Crystal	Symmetry	System	Method	Remark	Result
Pt7VO16	C2/m, no. 12	-	r²SCAN+U	-	modulus of rigidity (G) 104 GPa; E 272 GPa
Zr2Rh12P7	P-3, no. 147	-	r2SCAN	-	Zr 4d contribution to N(E_F) in states per eV per Zr atom 0.78; Rh 4d contribution to N(E_F) in states per eV per Rh atom 0.78; P 3p contribution to N(E_F) in states per eV per P atom 0.26
Na2SiO3	Cmc21, no. 36	-	r2SCAN	-	electric field gradient (EFG) V_zz at sodium nuclei 0.52 ×10²¹ V/m²; sodium electric field gradient (EFG) asymmetry parameter 0.86; Na quadrupolar coupling constant C_Q (absolute value) 1.31 MHz; highest nuclear quadrupole resonance frequency of sodium 0.733 MHz; electric field gradient (EFG) V_zz at silicon nuclei -4.49 ×10²¹ V/m²; silicon electric field gradient (EFG) asymmetry parameter 0.73
Al2O3 with a crystalline TaTiC2 metal gate, with 4.5 interfacial O atoms per nm²	-	-	r²SCAN with HSE06 band edges	a learned potential made the glass; doubtful	p-type SBH 4.214 eV
Fm-3m Al(100) on R-3m ScAlCO(01-12)	-	-	r²SCAN+rVV10	-	shortest interatomic distance across the interface 1.91 angstrom; interfacial dipole 1.25 eV
Eu2YTaO6	P21/c, no. 14	-	r2SCAN	-	formation energy relative to the convex hull 0.0 meV atom⁻¹; atomisation energy per atom 6.79 eV/atom; density ρ 8.00 g cm⁻³; formation energy E_f calculated with spin–orbit coupling (SOC) -3.441 eV/atom
c-BN	-	v_B–Mg_B complex	HSE06	Mg_B–v_B can rearrange into a lower defect	E_b (positive = bound) for Fermi level in the middle of the gap -0.22 eV
Ir3Sn4	C2/m, no. 12	under uniaxial strain of -3.6% in the [100] direction	r2SCAN	-	volume per atom 19.9 Å³/atom
cubic Cu(111) contact on cubic Ca3PN(110)	-	-	r²SCAN+rVV10 with HSE06 band edges	this method failed a lab check: a barrier's change between two metals on one substrate	n-type SBH 1.64 eV; p-type SBH -0.02 eV
Cs2MgGe	Cmcm, no. 63	constrained to the Cs2MgPb lattice	MACE-MPA-0 (machine-learned potential)	-	shear modulus (VRH average) 3.97 GPa; E_Hill 9.36 GPa; polycrystalline Poisson's ratio ν (Hill average) 0.178; polycrystalline longitudinal sound velocity 1.825 km/s; aggregate shear-wave velocity V_S 1.142 km/s; Debye temperature from elastic constants 102.0 K
AgMgSn2Se4	P2/m	-	r2SCAN	-	mean Bader charge on silver atoms 0.39 e; mean Bader charge on magnesium atoms 1.66 e; mean Bader charge on tin atoms 1.03 e; mean Bader charge on selenium atoms -1.03 e
Ca8Pt2Cu	Cm, no. 8	-	r2SCAN	-	bulk modulus K 30 GPa
Sr2PtInO6	P21/c, no. 14	-	r2SCAN	-	average Bader volume per Sr atom 15.9 Å3; average Bader volume per Pt atom 11.7 Å3; average Bader volume per In atom 11.1 Å3; average Bader volume per O atom 12.9 Å3
CsCu4Se3	P4/mmm, no. 123	-	r2SCAN	-	formation energy per atom -0.46 eV/atom
Pm-3m LiTl(111) on Fm-3m ZrO2(111)	-	-	r²SCAN+rVV10	-	shortest interatomic distance across the interface 1.83 angstrom; interfacial dipole -0.08 eV
Lu2ZnGa2O7	P63mc	-	r2SCAN	-	volume per atom 11.9 Å³/atom